DFT results

Formula; Symmetry; Functional; Unit cell volume (hexagonal axes) [Å³]; Number of atoms in the cell
MgCd2Zn2Te5; R3m; HSE06 hybrid DFT; 974.0; 30